{"formula": "cubic ZnBi₃Ba₄O₁₂", "sg": "Im3̄m", "xc": "r2SCAN", "energy above the hull (EAH) [meV/atom]": 0.0, "cohesive energy [eV per atom]": 4.51, "total density of states (TDOS) at E_F [per eV per atom]": 0.07, "bare linear specific-heat coefficient γ_b [mJ/(mol K²)]": 3.2, "calculated density [g/cm3]": 7.76, "heat of formation with spin-orbit effects included [eV per atom]": -1.915}
{"formula": "Ca4PdGe3", "sg": "Pmm2", "xc": "r2SCAN", "energy above the hull (EAH) [meV/atom]": 66, "cohesive energy [eV per atom]": 3.73, "total density of states (TDOS) at E_F [per eV per atom]": 0.56, "bare linear specific-heat coefficient γ_b [mJ/(mol K²)]": 10.64, "calculated density [g/cm3]": 4.05}
{"formula": "monoclinic VInO₂", "sg": "C2/m", "xc": "r2SCAN+U", "energy above the hull (EAH) [meV/atom]": 47, "total density of states (TDOS) at E_F [per eV per atom]": 0.06, "bare linear specific-heat coefficient γ_b [mJ/(mol K²)]": 0.52, "calculated density [g/cm3]": 6.32}
{"formula": "tetragonal Al₃GaNi₂", "sg": "P4̄m2", "xc": "r2SCAN", "energy above the hull (EAH) [meV/atom]": 110, "cohesive energy [eV per atom]": 4.24, "total density of states (TDOS) at E_F [per eV per atom]": 0.41, "bare linear specific-heat coefficient γ_b [mJ/(mol K²)]": 5.76, "calculated density [g/cm3]": 4.99}
{"formula": "La2Rh4GeSb3", "sg": "P-4m2", "xc": "r2SCAN", "energy above the hull (EAH) [meV/atom]": 13, "cohesive energy [eV per atom]": 5.06, "total density of states (TDOS) at E_F [per eV per atom]": 0.50, "bare linear specific-heat coefficient γ_b [mJ/(mol K²)]": 11.9, "calculated density [g/cm3]": 8.91, "heat of formation with spin-orbit effects included [eV per atom]": -0.943}
{"formula": "monoclinic Al₂Sr₅Si₇", "sg": "C2/m", "xc": "r2SCAN", "energy above the hull (EAH) [meV/atom]": 22, "cohesive energy [eV per atom]": 3.93, "total density of states (TDOS) at E_F [per eV per atom]": 0.31, "bare linear specific-heat coefficient γ_b [mJ/(mol K²)]": 10.2, "calculated density [g/cm3]": 3.27}
{"formula": "rhombohedral Co₈Mn₄GeSi₃", "sg": "R3̄m", "xc": "r2SCAN", "energy above the hull (EAH) [meV/atom]": 1, "cohesive energy [eV per atom]": 4.72, "total density of states (TDOS) at E_F [per eV per atom]": 0.27, "bare linear specific-heat coefficient γ_b [mJ/(mol K²)]": 10.1, "calculated density [g/cm3]": 7.98}
{"formula": "monoclinic PdNi₂Li₃O₆", "sg": "C2/m", "xc": "r2SCAN+U", "energy above the hull (EAH) [meV/atom]": 14, "total density of states (TDOS) at E_F [per eV per atom]": 0.29, "bare linear specific-heat coefficient γ_b [mJ/(mol K²)]": 8.2, "calculated density [g/cm3]": 5.29}
{"formula": "orthorhombic PtPd₃La₄", "sg": "Pmm2", "xc": "r2SCAN", "energy above the hull (EAH) [meV/atom]": 1, "cohesive energy [eV per atom]": 5.17, "total density of states (TDOS) at E_F [per eV per atom]": 0.71, "bare linear specific-heat coefficient γ_b [mJ/(mol K²)]": 13.36, "calculated density [g/cm3]": 8.70, "heat of formation with spin-orbit effects included [eV per atom]": -0.946}
{"formula": "monoclinic Al₄Au₂Sr₃", "sg": "C2/m", "xc": "r2SCAN", "energy above the hull (EAH) [meV/atom]": 55, "cohesive energy [eV per atom]": 3.45, "total density of states (TDOS) at E_F [per eV per atom]": 0.49, "bare linear specific-heat coefficient γ_b [mJ/(mol K²)]": 10.53, "calculated density [g/cm3]": 5.36, "heat of formation with spin-orbit effects included [eV per atom]": -0.514}
{"formula": "W2MnFe3", "sg": "P63/mmc", "xc": "r2SCAN", "energy above the hull (EAH) [meV/atom]": 137, "cohesive energy [eV per atom]": 5.39, "total density of states (TDOS) at E_F [per eV per atom]": 0.76, "bare linear specific-heat coefficient γ_b [mJ/(mol K²)]": 10.80, "calculated density [g/cm3]": 13.01, "heat of formation with spin-orbit effects included [eV per atom]": 0.145}
{"formula": "orthorhombic GaMg₄Si₃", "sg": "Pmm2", "xc": "r2SCAN", "energy above the hull (EAH) [meV/atom]": 109, "cohesive energy [eV per atom]": 3.01, "total density of states (TDOS) at E_F [per eV per atom]": 0.33, "bare linear specific-heat coefficient γ_b [mJ/(mol K²)]": 6.16, "calculated density [g/cm3]": 2.76}
{"formula": "tetragonal Pt₃PdLa₂P₄", "sg": "P4̄m2", "xc": "r2SCAN", "energy above the hull (EAH) [meV/atom]": 59, "cohesive energy [eV per atom]": 5.41, "total density of states (TDOS) at E_F [per eV per atom]": 0.26, "bare linear specific-heat coefficient γ_b [mJ/(mol K²)]": 6.2, "calculated density [g/cm3]": 10.07, "heat of formation with spin-orbit effects included [eV per atom]": -1.143}
{"formula": "orthorhombic TiNiLa₂S₅", "sg": "Cmc2₁", "xc": "r2SCAN", "energy above the hull (EAH) [meV/atom]": 18, "cohesive energy [eV per atom]": 5.46, "total density of states (TDOS) at E_F [per eV per atom]": 0.04, "bare linear specific-heat coefficient γ_b [mJ/(mol K²)]": 0.72, "calculated density [g/cm3]": 4.97}
{"formula": "hexagonal InZn₃Ag₃", "sg": "P6₃/m", "xc": "r2SCAN", "energy above the hull (EAH) [meV/atom]": 35, "cohesive energy [eV per atom]": 2.22, "total density of states (TDOS) at E_F [per eV per atom]": 0.24, "bare linear specific-heat coefficient γ_b [mJ/(mol K²)]": 4.06, "calculated density [g/cm3]": 9.06}
{"formula": "hexagonal Nb₂GeB", "sg": "P6₃/mmc", "xc": "r2SCAN", "energy above the hull (EAH) [meV/atom]": 101, "cohesive energy [eV per atom]": 6.31, "total density of states (TDOS) at E_F [per eV per atom]": 0.48, "bare linear specific-heat coefficient γ_b [mJ/(mol K²)]": 4.56, "calculated density [g/cm3]": 7.50}
{"formula": "tetragonal Al₂Co₃Zr", "sg": "P4/mmm", "xc": "r2SCAN", "energy above the hull (EAH) [meV/atom]": 139, "cohesive energy [eV per atom]": 4.89, "total density of states (TDOS) at E_F [per eV per atom]": 0.38, "bare linear specific-heat coefficient γ_b [mJ/(mol K²)]": 5.34, "calculated density [g/cm3]": 6.77}
{"formula": "orthorhombic RhFeV₆", "sg": "Cmmm", "xc": "r2SCAN", "energy above the hull (EAH) [meV/atom]": 42, "cohesive energy [eV per atom]": 4.95, "total density of states (TDOS) at E_F [per eV per atom]": 0.68, "bare linear specific-heat coefficient γ_b [mJ/(mol K²)]": 12.88, "calculated density [g/cm3]": 7.44}
{"formula": "tetragonal CuZr₈", "sg": "I4/mmm", "xc": "r2SCAN", "energy above the hull (EAH) [meV/atom]": 127, "cohesive energy [eV per atom]": 5.41, "total density of states (TDOS) at E_F [per eV per atom]": 1.27, "bare linear specific-heat coefficient γ_b [mJ/(mol K²)]": 26.82, "calculated density [g/cm3]": 6.69}
{"formula": "hexagonal In₃PdRh₂La₃", "sg": "P6̄2m", "xc": "r2SCAN", "energy above the hull (EAH) [meV/atom]": 6, "cohesive energy [eV per atom]": 4.61, "total density of states (TDOS) at E_F [per eV per atom]": 0.56, "bare linear specific-heat coefficient γ_b [mJ/(mol K²)]": 11.79, "calculated density [g/cm3]": 8.43}
{"formula": "hexagonal RhSc₆Se₂", "sg": "P6̄2m", "xc": "r2SCAN", "energy above the hull (EAH) [meV/atom]": 83, "cohesive energy [eV per atom]": 4.84, "total density of states (TDOS) at E_F [per eV per atom]": 0.85, "bare linear specific-heat coefficient γ_b [mJ/(mol K²)]": 18.09, "calculated density [g/cm3]": 4.89}
{"formula": "tetragonal Zn₄Pt₃MgSr₂", "sg": "P4̄m2", "xc": "r2SCAN", "energy above the hull (EAH) [meV/atom]": 49, "cohesive energy [eV per atom]": 3.47, "total density of states (TDOS) at E_F [per eV per atom]": 0.42, "bare linear specific-heat coefficient γ_b [mJ/(mol K²)]": 9.8, "calculated density [g/cm3]": 8.67, "heat of formation with spin-orbit effects included [eV per atom]": -0.622}
{"formula": "CuAu9In2", "sg": "P4/mmm", "xc": "r2SCAN", "energy above the hull (EAH) [meV/atom]": 25, "cohesive energy [eV per atom]": 3.37, "total density of states (TDOS) at E_F [per eV per atom]": 0.29, "bare linear specific-heat coefficient γ_b [mJ/(mol K²)]": 8.3, "calculated density [g/cm3]": 16.2, "heat of formation with spin-orbit effects included [eV per atom]": -0.083}
{"formula": "monoclinic Mo₂Ti₄Ge₃C₃", "sg": "C2/c", "xc": "r2SCAN", "energy above the hull (EAH) [meV/atom]": 37, "cohesive energy [eV per atom]": 6.03, "total density of states (TDOS) at E_F [per eV per atom]": 0.48, "bare linear specific-heat coefficient γ_b [mJ/(mol K²)]": 13.4, "calculated density [g/cm3]": 6.68}
{"formula": "trigonal Al₂Zn₂ScLa", "sg": "P3̄m1", "xc": "r2SCAN", "energy above the hull (EAH) [meV/atom]": 0.0, "cohesive energy [eV per atom]": 3.51, "total density of states (TDOS) at E_F [per eV per atom]": 0.53, "bare linear specific-heat coefficient γ_b [mJ/(mol K²)]": 7.50, "calculated density [g/cm3]": 4.90}
{"formula": "monoclinic CoCu₂Se₄", "sg": "C2/m", "xc": "r2SCAN", "energy above the hull (EAH) [meV/atom]": 126, "cohesive energy [eV per atom]": 3.37, "total density of states (TDOS) at E_F [per eV per atom]": 0.44, "bare linear specific-heat coefficient γ_b [mJ/(mol K²)]": 7.21, "calculated density [g/cm3]": 7.00}
{"formula": "orthorhombic ZrSc₂La", "sg": "Pmmm", "xc": "r2SCAN", "energy above the hull (EAH) [meV/atom]": 110, "cohesive energy [eV per atom]": 4.31, "total density of states (TDOS) at E_F [per eV per atom]": 1.05, "bare linear specific-heat coefficient γ_b [mJ/(mol K²)]": 9.92, "calculated density [g/cm3]": 4.92}
{"formula": "monoclinic La₆SbSe₅", "sg": "C2/m", "xc": "r2SCAN+rVV10", "energy above the hull (EAH) [meV/atom]": 6, "cohesive energy [eV per atom]": 5.62, "total density of states (TDOS) at E_F [per eV per atom]": 0.52, "bare linear specific-heat coefficient γ_b [mJ/(mol K²)]": 14.9, "calculated density [g/cm3]": 6.40, "heat of formation with spin-orbit effects included [eV per atom]": -2.146}
{"formula": "orthorhombic GaAu₄Ag₂", "sg": "Cmmm", "xc": "r2SCAN", "energy above the hull (EAH) [meV/atom]": 60, "cohesive energy [eV per atom]": 3.24, "total density of states (TDOS) at E_F [per eV per atom]": 0.28, "bare linear specific-heat coefficient γ_b [mJ/(mol K²)]": 4.55, "calculated density [g/cm3]": 13.93, "heat of formation with spin-orbit effects included [eV per atom]": -0.060}
{"formula": "orthorhombic Mo₅W₆Sc", "sg": "Immm", "xc": "r2SCAN", "energy above the hull (EAH) [meV/atom]": 67, "cohesive energy [eV per atom]": 6.61, "total density of states (TDOS) at E_F [per eV per atom]": 0.50, "bare linear specific-heat coefficient γ_b [mJ/(mol K²)]": 14.3, "calculated density [g/cm3]": 14.08, "heat of formation with spin-orbit effects included [eV per atom]": 0.070}
{"formula": "rhombohedral Mo₃Ta₄", "sg": "R3̄m", "xc": "r2SCAN", "energy above the hull (EAH) [meV/atom]": 0.0, "cohesive energy [eV per atom]": 7.15, "total density of states (TDOS) at E_F [per eV per atom]": 0.71, "bare linear specific-heat coefficient γ_b [mJ/(mol K²)]": 11.69, "calculated density [g/cm3]": 14.25, "heat of formation with spin-orbit effects included [eV per atom]": -0.193}
{"formula": "orthorhombic AuAgBa₂", "sg": "Amm2", "xc": "r2SCAN", "energy above the hull (EAH) [meV/atom]": 6, "cohesive energy [eV per atom]": 3.12, "total density of states (TDOS) at E_F [per eV per atom]": 0.73, "bare linear specific-heat coefficient γ_b [mJ/(mol K²)]": 6.84, "calculated density [g/cm3]": 6.89, "heat of formation with spin-orbit effects included [eV per atom]": -0.521}